{"formula": "Ir3Cu2", "sg": "R-3m", "xc": "r²SCAN", "resistivity times mean free path along worst axis [×10⁻¹⁶ Ω m²]": 11.1}